When hexagonal MgCdO2 [P63/mmc] is calculated with MACE-MPA-0 (machine-learned potential), the cell volume V is 129.4 Å³, the number of formula units Z is 2 and the volume per atom is 16.17 Å³.

When triclinic W3NbSn3LaO16 [P1] is calculated with DFT-r2SCAN, the cell volume V (Z = 1) is 363.8 Å³ and the volume per atom is 15.16 Å³.

When hexagonal AgLaSb [P63/mmc] is calculated with DFT-HSE06, the conventional cell volume (Z = 4) is 325.4 Å³ and the volume per atom is 27.12 Å³.

When monoclinic ZrHfI4 [P2/m] is calculated with r²SCAN+rVV10, the unit cell volume is 184.1 Å³ and the number of formula units Z is 1.

We ran DFT-PBEsol on Ca2LaInSi [I4mm] and found that its volume of the unit cell (Z = 2) is 284.2 Å³.

When fcc Pb is calculated with DFT (LDA), the cell volume is 114.2 Å³, the number of atoms in the cell is 4 and the volume per atom is 28.55 Å³.

We ran PET-OMat-S (machine-learned potential) on tetragonal GaMnCu2Te4 [I-4] and found that its unit cell volume is 446.2 Å³, its number of formula units Z is 2 and its volume per atom is 27.89 Å³.

We ran DFT-r2SCAN on rhombohedral InSc2Se [R-3m] and found that its unit cell volume (hexagonal axes, 12 atoms) is 269.8 Å³.

When tetragonal AlTlIr4Mn2 [P4/mmm] is calculated with rVV10 (remark: not the ground state), the volume of the unit cell is 122.0 Å³ and the number of formula units Z is 1.

We ran DFT-r2SCAN on tetragonal AuNbBaAs2 [I-4m2] and found that its conventional cell volume is 242.1 Å³ and its number of formula units Z is 2.

We ran optB88-vdW on YPtBi [F-43m] and found that its cell volume (12 atoms) is 308.3 Å³.

We ran DFT-r2SCAN on NbO-type WN and found that its volume of the unit cell (6 atoms) is 68.94 Å³.

We ran DFT-r2SCAN on monoclinic Sn16FeCa47O16 [Cm] and found that its unit-cell volume is 3562 Å³ and its number of formula units Z is 2.

When orthorhombic Bi6Ca4O13 [Amm2] is calculated with DFT-r2SCAN, the volume of the unit cell is 749.8 Å³ and the number of atoms in the cell is 46.

When tetragonal CuRh8 [I4/mmm] is calculated with GFN1-xTB (tight binding), the cell volume V (Z = 2) is 256.2 Å³.

When orthorhombic PtV5 [Cmmm] is calculated with DFT-PBEsol, the volume of the conventional unit cell is 158.3 Å³ and the number of formula units Z is 2.